DFT results

At the DFT (r2SCAN) level, MgPo [Fm-3m] shows a net magnetic moment of 0.00 μB per formula unit. According to DFT (r2SCAN), Co2Ni8Pd [C2/m] has a net magnetic moment of 9.89 μB/formula unit.